First-principles data

trigonal TaSi5CGe5 [P3m1] was studied in GFN1-xTB (tight binding), where its volume equals 20 Å3/atom.
rhombohedral Ba6Y2W3O18 [R-3m] was studied in HSE06, where its calculated minimum vertical gap between the valence and conduction bands equals 4.17 eV, its calculated band gap with SOC equals 4.09 eV and its calculated minimum direct band gap with spin-orbit coupling equals 4.09 eV.
Within r2SCAN+rVV10, ZrMgOx glass (Zr:Mg = 60:40) (remark: a learned potential made the glass) is found to have a high-frequency dielectric constant of 4.14 and a static dielectric constant κ of 22.2.
Within HSE06, gallium replacing silicon at the interface between CoSi2(001) and Si(001), with half a layer of cobalt (1.69·10¹⁴ at./cm²) (remark: an idealized interface; the same calculation in r2SCAN failed its lab check) is found to have a Schottky barrier height for electrons, φ_Bn of 0.87 eV and a hole barrier height of 0.29 eV.
Tc3N [P63/mmc] was studied in r2SCAN, where its volume equals 12 Å3/atom.
Within HSE06+D3, rhombohedral Bi2GeS4 [R-3m] is found to have a calculated minimum vertical gap between the valence and conduction bands of 1.04 eV, a volumetric mass density of 6.35 g/cm³ and a formation energy ΔE_cp relative to the most competing phases of 75 meV/atom.
MgPtAgZn [F-43m] was studied in r2SCAN, where its D(E_F) equals 0.30 per eV per atom.
monoclinic Cu2Ga2Se3S [C2] was studied in r2SCAN, where its volume equals 21 Å3/atom.